Computed values

Task: estimate the optPBE-vdW result for Ta3VN2 in #156.
Answer: cell volume (Z = 1) 77.83 Å³

Q: What does GGA-PBEsol give for CdZnTe2 in #122?
A: The cell volume is 494.3 Å³, the number of formula units Z is 4 and the volume per atom is 30.90 Å³.

Task: estimate the HSE06 hybrid DFT result for Au4In7Pd in #215.
Answer: cell volume 276.1 Å³ and number of atoms in the cell 12

Task: estimate the HSE06 hybrid DFT result for Mg5VO6 in C2/m.
Answer: cell volume 226.0 Å³ and number of atoms in the cell 24

Q: What does r2SCAN meta-GGA give for Sr3Zn2O5 in #68?
A: The cell volume (80 atoms) is 1230 Å³.

Q: What does r2SCAN meta-GGA give for K3Tl2O4 in #15?
A: The cell volume is 755.3 Å³ and the number of atoms in the cell is 36.

Task: estimate the GGA-PBEsol result for Sr2Ni2As2N in #2.
Answer: cell volume (Z = 1) 127.8 Å³

Task: estimate the r2SCAN+rVV10 result for Ba3Pd2Sb4 in #12.
Answer: cell volume (Z = 2) 562.0 Å³

Task: estimate the r2SCAN+rVV10 result for HgBe2Se3 in #20.
Answer: cell volume 491.5 Å³ and number of atoms in the cell 24

Task: estimate the GGA-PBE result for HfTiO4 in #31.
Answer: cell volume (12 atoms) 228.0 Å³

Task: estimate the GGA-PBEsol result for NiPd5C2 in C2.
Answer: cell volume 196.8 Å³ and number of atoms in the cell 16

Task: estimate the rVV10+SOC result for galena (PbS) in Fm-3m.
Answer: cell volume (8 atoms) 218.2 Å³ and volume per atom 27.28 Å³

Task: estimate the GGA-PBE result for γ-Sn3N4.
Answer: cell volume 764.0 Å³, number of atoms in the cell 56 and volume per atom 13.64 Å³

Q: What does PET-MAD-S 1.6+D3(BJ) (machine-learned potential) give for C4H6O2S2 in P-1?
A: The cell volume (28 atoms) is 299.8 Å³.

Task: estimate the r2SCAN meta-GGA result for KSrTaO4 in #107.
Answer: cell volume (14 atoms) 205.7 Å³

Task: estimate the r2SCAN meta-GGA result for AlBN2 in #8.
Answer: cell volume (16 atoms) 138.6 Å³ and volume per atom 8.665 Å³

Task: estimate the MACE-MPA-0 (machine-learned potential) result for NbZr2CN2 in I4mm.
Answer: cell volume 144.9 Å³ and number of formula units Z 2

Q: What does GGA-PBEsol give for BaSrMn2Sn2Sb2 in #38?
A: The cell volume (16 atoms) is 426.6 Å³.

Q: What does DFT-LDA give for Zr2Ni2GeSi in #31?
A: The cell volume is 175.4 Å³ and the number of formula units Z is 2.

Task: estimate the GGA-PBEsol result for ZrSi5C3Ge3 in P3m1.
Answer: cell volume 193.0 Å³ and number of atoms in the cell 12

Task: estimate the rev-vdW-DF2 result for Pb2SnCl6 in #166.
Answer: cell volume (hexagonal axes) 811.8 Å³ and number of atoms in the cell 27

Q: What does GGA-PBEsol give for CaSnS2 in #65?
A: The cell volume is 185.0 Å³ and the number of formula units Z is 2.

Q: What does r2SCAN+rVV10 give for InB2N2Sb in #156?
A: The cell volume (6 atoms) is 86.08 Å³.

Task: estimate the r2SCANh result for Sr24Ti7SiO40 in I-4m2.
Answer: cell volume (144 atoms) 2151 Å³ and volume per atom 14.94 Å³

Q: What does PET-OMat-S (machine-learned potential) give for CsAuO2 in Cmcm?
A: The cell volume (16 atoms) is 412.0 Å³.

Task: estimate the TM result for Co2Si2Ge in #164.
Answer: cell volume (5 atoms) 61.01 Å³

Q: What does r2SCAN meta-GGA give for CsNdW2O8 in #15?
A: The cell volume is 689.3 Å³ and the number of formula units Z is 4.

Task: estimate the r2SCAN meta-GGA result for Ru2GeSi in #225.
Answer: cell volume 209.0 Å³ and number of formula units Z 4

Q: What does r2SCAN meta-GGA give for Ba2Ag4GaSn3 in P-4m2?
A: The cell volume is 260.7 Å³, the number of atoms in the cell is 10 and the volume per atom is 26.07 Å³.

Task: estimate the GGA-PBEsol result for B1 BaO.
Answer: cell volume 165.4 Å³ and number of atoms in the cell 8

Q: What does r2SCAN meta-GGA give for Ag3PTe4 in #31?
A: The cell volume is 486.6 Å³ and the number of atoms in the cell is 16.

Q: What does DFT-LDA give for C16H8Te3 in P212121?
A: The cell volume (Z = 4) is 1368 Å³.